Computed values

PBEsol+DMFT run on tetragonal Ni3Rh2 in No. 139 finished: Sommerfeld coefficient = 35.770 mJ/(mol K²)
r2SCAN run on Fe5Co2 in R-3m finished: E_hull = 0.0 meV atom⁻¹, cohesive energy per atom = 4.83 eV per atom, density of states at the Fermi level = 0.29 per eV per atom, band value of the electronic specific heat coefficient = 4.76 mJ/(mol K²), calculated density = 8.19 g/cm³
PET-MAD, harmonic, at constant volume, on a structure that the potential relaxed and DFT didn't run on Ta2O2N in P63/m finished: harmonic heat capacity at 298 K by a learned potential = 93.5 J/(mol K)
r2SCAN run on rhombohedral Mn3CrTa2 in No. 166 finished: E_hull = 29 meV atom⁻¹, cohesive energy per atom = 4.91 eV per atom, density of states at the Fermi level = 0.72 per eV per atom, band value of the electronic specific heat coefficient = 10.14 mJ/(mol K²), calculated density = 11.56 g/cm³, ΔE_f with SOC = -0.064 eV per atom